Calculated properties

Task: estimate the WC result for trigonal GaAl$_{2}$B$_{3}$N$_{6}$ [P3m1].
Answer: unit cell volume (12 atoms) 100.7 Å³ and volume per atom 8.390 Å³

Q: What does PBEsol give for trigonal Nb$_{4}$Al$_{2}$BC [P312]?
A: The unit cell volume (24 atoms) is 351.8 Å³.

Q: What does HSE06 give for orthorhombic zinc metaborate [Cccm]?
A: The unit cell volume (Z = 4) is 232.0 Å³ and the volume per atom is 8.286 Å³.

Q: What does LDA give for SrAgBi [P63/mmc]?
A: The unit cell volume (Z = 2) is 168.4 Å³.

Task: estimate the r2SCAN result for rhombohedral SbInF$_{6}$ [R$\bar{3}$] (remark: doubtful).
Answer: unit cell volume (hexagonal axes, 24 atoms) 394.7 Å³

Q: What does MACE-MPA-0 (machine-learned potential) give for monoclinic Ti$_{2}$NiAs [P2$_{1}$/m]?
A: The unit cell volume is 118.2 Å³ and the number of atoms in the cell is 8.

Task: estimate the r2SCAN result for V3Pd5 [Cmmm].
Answer: unit cell volume (Z = 2) 234.2 Å³

Q: What does SevenNet-l3i5 (machine-learned potential) give for orthorhombic Rh$_{3}$CuNi$_{4}$ [Cmmm]?
A: The unit cell volume (16 atoms) is 196.7 Å³.

Q: What does SCAN+rVV10 give for Ge2STe3 [Cm]?
A: The unit cell volume is 398.0 Å³ and the number of atoms in the cell is 12.

Q: What does PBEsol give for Ba4Li8SnBiAs6 [I-42m]?
A: The unit cell volume is 900.1 Å³ and the number of atoms in the cell is 40.

Task: estimate the r2SCAN+rVV10 result for hexagonal MgW$_{2}$CoP$_{4}$ [P$\bar{6}$m2].
Answer: unit cell volume (Z = 1) 116.9 Å³

Q: What does rVV10 give for triclinic AgAuBr$_{2}$Cl$_{2}$ [P$\bar{1}$]?
A: The unit cell volume (12 atoms) is 315.1 Å³.

Q: What does LDA give for LiBSe2 [I-42d]?
A: The unit cell volume is 271.1 Å³ and the number of atoms in the cell is 16.

Task: estimate the PET-OMat-S (machine-learned potential) result for monoclinic iridium monosilicide [P2$_{1}$/c].
Answer: unit cell volume 113.0 Å³ and number of atoms in the cell 8

Task: estimate the r2SCAN+rVV10 result for rhombohedral PbTaCSn [R3m].
Answer: unit cell volume (hexagonal axes) 512.2 Å³, number of formula units Z 6 and volume per atom 21.34 Å³

Task: estimate the PBEsol result for orthorhombic Ti$_{5}$NbNi$_{6}$ [Immm].
Answer: unit cell volume (24 atoms) 315.5 Å³ and volume per atom 13.15 Å³

Q: What does r2SCAN give for tetragonal CaSnH [P4/nmm]?
A: The unit cell volume is 121.5 Å³ and the number of atoms in the cell is 6.

Task: estimate the r2SCAN result for MoTaNbC3 [P4mm].
Answer: unit cell volume 130.9 Å³ and number of atoms in the cell 12

Task: estimate the rVV10 result for ThOI2 [Cm].
Answer: unit cell volume (Z = 2) 234.7 Å³

Task: estimate the PBE+U result for monoclinic Li$_{2}$WCo$_{3}$O$_{8}$ [Cc].
Answer: unit cell volume 592.5 Å³, number of atoms in the cell 56 and volume per atom 10.58 Å³

Q: What does r2SCAN give for YCrMoN4 [Cmcm]?
A: The unit cell volume (28 atoms) is 374.4 Å³.

Q: What does r2SCAN give for trigonal Ga$_{2}$SiN$_{3}$ [P$\bar{3}$m1]?
A: The unit cell volume is 139.1 Å³ and the number of formula units Z is 2.

Task: estimate the PBE+D3(BJ) result for trigonal ordered Hf$_{0.25}$Zr$_{0.25}$Ti$_{0.5}$S$_{2}$ [P3m1].
Answer: unit cell volume 238.7 Å³, number of atoms in the cell 12 and volume per atom 19.89 Å³

Q: What does BEEF-vdW give for hexagonal HfReSe$_{2}$Te$_{2}$ [P$\bar{6}$m2]?
A: The unit cell volume is 159.8 Å³, the number of formula units Z is 1 and the volume per atom is 26.63 Å³.